DFT results

[r²SCAN with spin–orbit coupling] Ag2In2GeSe6 (Cc), electrons (remark: The undoped crystal's own electrons and holes change the coefficient by 10 μV/K or more up to 10¹⁸ per cm³ at 900 K, and the second set's often at heavier doping and lower temperature too. Those values hang on the gap, and on giving electrons and holes the same relaxation time. r2SCAN usually makes a gap too narrow. HSE06 gives these bands a gap of 1.34 eV): Seebeck coefficient at 900 K (doping 1e+18 per cm³) = -409 μV/K, Seebeck coefficient at 900 K (doping 1e+19 per cm³) = -247 μV/K, Seebeck coefficient at 900 K (doping 1e+20 per cm³) = -104 μV/K
[DFT-HSE06] Nd2O4 (C2/m, No. 12), free carriers (electrons): Seebeck coefficient at 900 K (doping 1e+18 per cm³) = -700 μV/K, Seebeck coefficient at 900 K (doping 1e+19 per cm³) = -502 μV/K, Seebeck coefficient at 900 K (doping 1e+20 per cm³) = -308 μV/K, Seebeck coefficient at 900 K (doping 1e+21 per cm³) = -144 μV/K
[r²SCAN with spin–orbit coupling] BaCuSe3Y (Cmcm, No. 63), p-type transport (remark: The undoped crystal's own electrons and holes change the coefficient by 10 μV/K or more up to 10¹⁸ per cm³ at 900 K, and the second set's often at heavier doping and lower temperature too. Those values hang on the gap, and on giving electrons and holes the same relaxation time. r2SCAN usually makes a gap too narrow. HSE06 gives these bands a gap of 1.68 eV): Seebeck coefficient at 900 K (doping 1e+18 per cm³) = 652 μV/K, Seebeck coefficient at 900 K (doping 1e+19 per cm³) = 465 μV/K, Seebeck coefficient at 900 K (doping 1e+20 per cm³) = 276 μV/K, Seebeck coefficient at 900 K (doping 1e+21 per cm³) = 122 μV/K
[r²SCAN with spin–orbit coupling] orthorhombic F2Sn, p-type transport: Seebeck coefficient at 900 K (doping 1e+18 per cm³) = 697 μV/K, Seebeck coefficient at 900 K (doping 1e+19 per cm³) = 499 μV/K, Seebeck coefficient at 900 K (doping 1e+20 per cm³) = 304 μV/K, Seebeck coefficient at 900 K (doping 1e+21 per cm³) = 131 μV/K
[r²SCAN with spin–orbit coupling] As2Ba2Zn (Ibam, No. 72), p-type transport (remark: The undoped crystal's own electrons and holes change the coefficient by 10 μV/K or more up to 10¹⁹ per cm³ at 900 K, and the second set's often at heavier doping and lower temperature too. Those values hang on the gap, and on giving electrons and holes the same relaxation time. r2SCAN usually makes a gap too narrow. HSE06 gives these bands a gap of 1.11 eV): Seebeck coefficient at 900 K (doping 1e+18 per cm³) = 288 μV/K, Seebeck coefficient at 900 K (doping 1e+19 per cm³) = 523 μV/K, Seebeck coefficient at 900 K (doping 1e+20 per cm³) = 339 μV/K, Seebeck coefficient at 900 K (doping 1e+21 per cm³) = 143 μV/K
[HSE06 with spin–orbit coupling] AgGaMgSe3 (Cm, No. 8), free carriers (electrons): Seebeck coefficient at 900 K (doping 1e+18 per cm³) = -415 μV/K, Seebeck coefficient at 900 K (doping 1e+19 per cm³) = -226 μV/K, Seebeck coefficient at 900 K (doping 1e+20 per cm³) = -97 μV/K
[DFT-HSE06] ClHoO4W (C2/m, No. 12), free carriers (electrons): Seebeck coefficient at 900 K (doping 1e+18 per cm³) = -667 μV/K, Seebeck coefficient at 900 K (doping 1e+19 per cm³) = -469 μV/K, Seebeck coefficient at 900 K (doping 1e+20 per cm³) = -274 μV/K, Seebeck coefficient at 900 K (doping 1e+21 per cm³) = -106 μV/K
[DFT-HSE06] AuGeTb (P6_3mc, No. 186), p-type transport: Seebeck coefficient at 900 K (doping 1e+18 per cm³) = -19 μV/K, Seebeck coefficient at 900 K (doping 1e+19 per cm³) = -18 μV/K, Seebeck coefficient at 900 K (doping 1e+20 per cm³) = -5 μV/K
[HSE06 with spin–orbit coupling] Sr3CaSe4 (Cmmm), holes: Seebeck coefficient at 900 K (doping 1e+18 per cm³) = 647 μV/K, Seebeck coefficient at 900 K (doping 1e+19 per cm³) = 449 μV/K, Seebeck coefficient at 900 K (doping 1e+20 per cm³) = 257 μV/K, Seebeck coefficient at 900 K (doping 1e+21 per cm³) = 105 μV/K
[r²SCAN with spin–orbit coupling] ordered Mg0.5Zn0.5S (Pmn2_1, No. 31), p-type transport: Seebeck coefficient at 900 K (doping 1e+18 per cm³) = 763 μV/K, Seebeck coefficient at 900 K (doping 1e+19 per cm³) = 565 μV/K, Seebeck coefficient at 900 K (doping 1e+20 per cm³) = 368 μV/K, Seebeck coefficient at 900 K (doping 1e+21 per cm³) = 184 μV/K
[HSE06 with spin–orbit coupling] Ba3Ca2Si2N6 (C2/c), electrons: Seebeck coefficient at 900 K (doping 1e+18 per cm³) = -564 μV/K, Seebeck coefficient at 900 K (doping 1e+19 per cm³) = -367 μV/K, Seebeck coefficient at 900 K (doping 1e+20 per cm³) = -181 μV/K
[r²SCAN with spin–orbit coupling] Pb2As3O6Br (P21/m), holes: Seebeck coefficient at 900 K (doping 1e+18 per cm³) = 773 μV/K, Seebeck coefficient at 900 K (doping 1e+19 per cm³) = 575 μV/K, Seebeck coefficient at 900 K (doping 1e+20 per cm³) = 377 μV/K, Seebeck coefficient at 900 K (doping 1e+21 per cm³) = 186 μV/K
[r²SCAN with spin–orbit coupling] F6SnSr (Fm-3m, No. 225), p-type transport (remark: The holes are so heavy that they may hop rather than move in bands, which the calculation assumes): Seebeck coefficient at 900 K (doping 1e+18 per cm³) = 909 μV/K, Seebeck coefficient at 900 K (doping 1e+19 per cm³) = 711 μV/K, Seebeck coefficient at 900 K (doping 1e+20 per cm³) = 512 μV/K, Seebeck coefficient at 900 K (doping 1e+21 per cm³) = 313 μV/K
[r²SCAN with spin–orbit coupling] Ba2S3Sr (P-3m1, No. 164), free carriers (electrons): Seebeck coefficient at 900 K (doping 1e+18 per cm³) = -645 μV/K, Seebeck coefficient at 900 K (doping 1e+19 per cm³) = -447 μV/K, Seebeck coefficient at 900 K (doping 1e+20 per cm³) = -253 μV/K, Seebeck coefficient at 900 K (doping 1e+21 per cm³) = -87 μV/K
[r²SCAN with spin–orbit coupling] monoclinic As2Se3 (P2_1/c, No. 14), free carriers (electrons): Seebeck coefficient at 900 K (doping 1e+18 per cm³) = -723 μV/K, Seebeck coefficient at 900 K (doping 1e+19 per cm³) = -527 μV/K, Seebeck coefficient at 900 K (doping 1e+20 per cm³) = -329 μV/K, Seebeck coefficient at 900 K (doping 1e+21 per cm³) = -134 μV/K
[r²SCAN with spin–orbit coupling] MgAuO2 (Cmmm), electrons (remark: The undoped crystal's own electrons and holes change the coefficient by 10 μV/K or more up to 10²¹ per cm³ at 300 K, up to 10²¹ at 600 K and up to 10²¹ at 900 K, and the second set's often at heavier doping and lower temperature too. Those values, of which some even have their sign reversed, hang on the overlap, and on giving electrons and holes the same relaxation time. r2SCAN can close a real gap. HSE06 gives these bands a gap of 0.37 eV): Seebeck coefficient at 900 K (doping 1e+18 per cm³) = 27 μV/K, Seebeck coefficient at 900 K (doping 1e+19 per cm³) = 27 μV/K, Seebeck coefficient at 900 K (doping 1e+20 per cm³) = 22 μV/K, Seebeck coefficient at 900 K (doping 1e+21 per cm³) = -16 μV/K
[HSE06 with spin–orbit coupling] NbSbSi (P4/nmm, No. 129), free carriers (electrons): Seebeck coefficient at 900 K (doping 1e+18 per cm³) = -13 μV/K, Seebeck coefficient at 900 K (doping 1e+19 per cm³) = -13 μV/K, Seebeck coefficient at 900 K (doping 1e+20 per cm³) = -13 μV/K, Seebeck coefficient at 900 K (doping 1e+21 per cm³) = -14 μV/K
[HSE06 with spin–orbit coupling] B20 RhSn, p-type transport: Seebeck coefficient at 900 K (doping 1e+18 per cm³) = 40 μV/K, Seebeck coefficient at 900 K (doping 1e+19 per cm³) = 41 μV/K, Seebeck coefficient at 900 K (doping 1e+20 per cm³) = 44 μV/K, Seebeck coefficient at 900 K (doping 1e+21 per cm³) = 60 μV/K
[HSE06 with spin–orbit coupling] AsLaPd (P6_3/mmc, No. 194), free carriers (electrons): Seebeck coefficient at 900 K (doping 1e+20 per cm³) = -8 μV/K, Seebeck coefficient at 900 K (doping 1e+21 per cm³) = -83 μV/K
[r²SCAN with spin–orbit coupling] Cu2S2Se2SnZn (Fmm2, No. 42), p-type transport (remark: The undoped crystal's own electrons and holes change the coefficient by 10 μV/K or more up to 10¹⁸ per cm³ at 300 K, up to 10¹⁹ at 600 K and up to 10²⁰ at 900 K, and the second set's often at heavier doping and lower temperature too. Those values, of which some even have their sign reversed, hang on the gap, and on giving electrons and holes the same relaxation time. r2SCAN usually makes a gap too narrow. HSE06 gives these bands a gap of 0.82 eV): Seebeck coefficient at 900 K (doping 1e+18 per cm³) = -68 μV/K, Seebeck coefficient at 900 K (doping 1e+19 per cm³) = -6 μV/K, Seebeck coefficient at 900 K (doping 1e+20 per cm³) = 271 μV/K, Seebeck coefficient at 900 K (doping 1e+21 per cm³) = 166 μV/K
[r²SCAN with spin–orbit coupling] Cu2AlBSe4 (I-4), holes: Seebeck coefficient at 900 K (doping 1e+18 per cm³) = 751 μV/K, Seebeck coefficient at 900 K (doping 1e+19 per cm³) = 553 μV/K, Seebeck coefficient at 900 K (doping 1e+20 per cm³) = 359 μV/K, Seebeck coefficient at 900 K (doping 1e+21 per cm³) = 183 μV/K
[HSE06 with spin–orbit coupling] Se2Te (P-3m1, No. 164), p-type transport: Seebeck coefficient at 900 K (doping 1e+18 per cm³) = 10 μV/K, Seebeck coefficient at 900 K (doping 1e+19 per cm³) = 106 μV/K, Seebeck coefficient at 900 K (doping 1e+20 per cm³) = 311 μV/K, Seebeck coefficient at 900 K (doping 1e+21 per cm³) = 168 μV/K
[r²SCAN with spin–orbit coupling] AgAlSiTe4 (I-4, No. 82), free carriers (electrons): Seebeck coefficient at 900 K (doping 1e+18 per cm³) = -554 μV/K, Seebeck coefficient at 900 K (doping 1e+19 per cm³) = -360 μV/K, Seebeck coefficient at 900 K (doping 1e+20 per cm³) = -179 μV/K, Seebeck coefficient at 900 K (doping 1e+21 per cm³) = -80 μV/K
[r²SCAN with spin–orbit coupling] O7Sn2Sr3 (I4/mmm, No. 139), p-type transport: Seebeck coefficient at 900 K (doping 1e+18 per cm³) = 814 μV/K, Seebeck coefficient at 900 K (doping 1e+19 per cm³) = 616 μV/K, Seebeck coefficient at 900 K (doping 1e+20 per cm³) = 419 μV/K, Seebeck coefficient at 900 K (doping 1e+21 per cm³) = 232 μV/K